r2SCAN+rVV10 run on CrAsSe4 (space group C2/m), at 300 K finished: phonon frequency at which cumulative κ_lat reaches 50% of the total = 55 cm-1, phonon frequency at which cumulative κ_lat reaches 90% of the total = 117 cm-1
r2SCAN meta-GGA run on TaFeGe (tantalum iron germanide) (space group No. 62) finished: d ln μ/d ln V of the magnetic moment μ = 1.24, K = 184 GPa
r2SCAN+U run on NiAl2O5 (nickel aluminum oxide) (space group No. 2) finished: ρ = 4.47 g cm⁻³, signed distance to the hull of all other phases (positive above) = 76 meV atom⁻¹
r2SCAN+SOC run on intermetallic Ag8Cu(100) (space group No. 2), 9.4 Å film finished: near-Fermi-level density of states (DOS, window half-width ≈ 0.2 eV) = 0.265 states/eV per atom
GGA-PBEsol run on Cr2Se3 (space group P-31c), Ni substituting for Cr (site 2 of 3), 1 in 16 (remark: doubtful) finished: unit-cell parameter a = 6.205 Å, c-axis length = 11.33 Å, average bond length at the dopant site (6 nearest neighbors) = 2.470 Å, relative change in volume per atom = -2.129 %
r2SCAN meta-GGA run on intermetallic AgAu5In (space group No. 15) finished: mean Bader charge on silver atoms = 0.25 e, mean Bader charge on gold atoms = -0.23 e, mean Bader charge on indium atoms = 0.89 e
r2SCAN meta-GGA run on Co3Ga3Ge (cobalt gallium germanide) (space group No. 166) finished: incompressibility = 163 GPa
r2SCAN meta-GGA run on Co3 Ge1 Si2 Zr3 (space group No. 189) finished: V/N = 15.2 Å3/atom
r2SCAN meta-GGA run on tetragonal zircon bismuth vanadate (space group No. 141), +0.75% uniaxial strain along [001] finished: theoretical energy gap = 2.84 eV
r2SCAN meta-GGA run on Li3CuP3 (space group C2/m) finished: resistivity–mean free path product along the worst axis = 83.6 ×10⁻¹⁶ Ω m²
r2SCAN on a learned potential's paths run on HfNiGa (space group P-62m), Ga migration by the interstitial mechanism, path: the easiest finished: activation energy for migration = 0.02 eV
GGA-PBEsol run on gold (space group No. 225), Ir(Au) center, 1 in 27 (remark: doubtful) finished: near-Fermi-level density of states (DOS, window half-width ≈ 0.4 eV) = 0.305 states/eV per atom
r2SCAN + spin-orbit coupling run on FrSnBr3 (space group Pm-3m) finished: spin splitting of the valence band = 0.00 meV, α (VB spin splitting) = 0.00 eV Å, spin-splitting energy ΔE (CB) = 0.00 meV, coefficient α of the linear-in-k spin splitting in the conduction band = 0.00 eV Å
r2SCAN+rVV10 with HSE06 band edges run on InAsS3 (space group Cmc21), S on In's site, in the growth that favours it most (remark: further charges may be stable) finished: formation energy at the VBM for charge state +1 = 0.34 eV, formation energy at the VBM for charge state 0 = 1.83 eV
r2SCAN+rVV10 run on C14H17FN2O2S (space group No. 4) finished: electron density-of-states effective mass = 6.5 m₀, effective density of states for electrons at T = 300 K = 4.1e+20 cm⁻³, energy of the next conduction band above the lowest one = 0.00 eV, hole eff. mass = 11 m₀, hole DOS effective mass = 7.7 m₀, hole effective density of states (Nv) at 300 K = 5.3e+20 cm⁻³
r2SCAN meta-GGA run on intermetallic La3YIn2 (space group No. 26) finished: DOS at E_F = 0.91 per eV per atom